Compound; Space group; Functional; Remark; Energy of the lowest plasmon for the best-conducting or the mean polarisation [eV]
Zn2Y3Pr; P4/mmm; r2SCAN, for the best-conducting or the mean polarisation; above a zero of ε1 at 2.11 eV that is too damped to count; 12.24